DFT results

r²SCAN+rVV10 shifted to the HSE06 gap predicts that Ga4Ba5Se10 (space group #42) has a direct absorption onset at α = 1 μm⁻¹ of 3.19 eV, a calculated absorption edge offset above Eg of 0.35 eV, a direct absorption onset at α = 10 μm⁻¹ of 3.37 eV, an optical absorption coefficient for vertical transitions at a wavelength of 589 nm of 0.00 per μm and an ideal PCE at 0.5 μm absorber thickness (direct transitions only) of 2.8 %.
r²SCAN+rVV10 predicts that C13H8F2N4S (space group C2/c) has an occupation n_2p per C atom of 2.6, an occupied C 2p band centre relative to the VBM of -5.72 eV, an occupation n_1s per H atom of 0.7, an occupied H 1s band centre relative to the VBM of -6.62 eV, an occupation n_2p per N atom of 2.7 and an occupied N 2p band centre relative to the VBM of -5.83 eV.